Calculated properties

trigonal Be4Zn4S5Se3 (P3m1, No. 156)
functional: DFT (r2SCAN)
lowest optical phonon at the zone centre (negative if imaginary): 35.67 cm⁻¹
mean lattice thermal conductivity at 300 K: 15.08 W/(m K)
lattice thermal conductivity across the c axis at 300 K: 17.79 W/(m K)
mean lattice thermal conductivity at 300 K with a single isotope of each element: 16.28 W/(m K)

RuNiZnGa (F-43m)
functional: HISS
lowest optical phonon at the zone centre (negative if imaginary): 214.4 cm⁻¹

rhombohedral B2NP (R3m, No. 160)
functional: GFN1-xTB (tight binding)
lowest optical phonon at the zone centre (negative if imaginary): 175.4 cm⁻¹

Rb2AgBi (Cmcm)
functional: hybrid DFT (HSE06)
lowest optical phonon at the zone centre (negative if imaginary): 37.04 cm⁻¹

MnP-type NiSi (Pnma, No. 62)
functional: HSE03
lowest optical phonon at the zone centre (negative if imaginary): 158.0 cm⁻¹

tetragonal UCo2Ge2 (I4/mmm, No. 139), +0.8% (001) biaxial strain
functional: DFT (PBEsol)
lowest optical phonon at the zone centre (negative if imaginary): 97.51 cm⁻¹

tetragonal Ga2GeSe (I-42d, No. 122), at a pressure of 2 GPa
functional: MACE-MPA-0+D3(BJ) (machine-learned potential)
lowest optical phonon at the zone centre (negative if imaginary): 39.73 cm⁻¹

tetragonal CsF2 (I4/mmm, No. 139)
functional: DFT (PBEsol)
lowest optical phonon at the zone centre (negative if imaginary): 109.1 cm⁻¹

cubic PdTl2F6 (Fm-3m, No. 225), -2.25% axial strain in the [110] direction
functional: DFT (PBEsol)
lowest optical phonon at the zone centre (negative if imaginary): 38.36 cm⁻¹
mean electronic relative permittivity: 3.155
long-wavelength refractive index (mean over directions): 1.776

ZrTaSeTe3 (P3m1), +0.5% biaxial strain in the (0001) plane
functional: rVV10
lowest optical phonon at the zone centre (negative if imaginary): 23.81 cm⁻¹

orthorhombic SiO2 (C2221, No. 20), +1.2% shear deformation between [100] and [010]
functional: DFT (PBEsol)
lowest optical phonon at the zone centre (negative if imaginary): 41.18 cm⁻¹
mean electronic relative permittivity: 2.228
long-wavelength refractive index (mean over directions): 1.493
measured: unstrained SiO2 (amorphous): electronic permittivity 2.25; unstrained SiO2 (quartz, P3121): refractive index 1.54 (natural)

orthorhombic GaAlBP3 (Imm2, No. 44)
functional: DFT (PBEsol)
lowest optical phonon at the zone centre (negative if imaginary): 105.5 cm⁻¹

Zn2Mg2SeTe3 (R3m)
functional: DFT (PBEsol)
lowest optical phonon at the zone centre (negative if imaginary): 28.47 cm⁻¹
mean electronic relative permittivity: 6.946
long-wavelength refractive index (mean over directions): 2.636
birefringence (extraordinary less ordinary index): -0.091

monoclinic MgCd2HgTe4 (Pm, No. 6), at a pressure of 2 GPa
functional: DFT (PBEsol)
lowest optical phonon at the zone centre (negative if imaginary): 16.27 cm⁻¹

3R-MoS2
functional: rVV10
lowest optical phonon at the zone centre (negative if imaginary): 269.5 cm⁻¹

trigonal HfZrTi2S8 (P3m1, No. 156), -3% axial strain in the [11-20] direction
functional: rVV10
remark: doubtful: the cells may differ in a second way, such as a distortion that only some of them made, so their differences needn't come from the stated change
lowest optical phonon at the zone centre (negative if imaginary): 19.51 cm⁻¹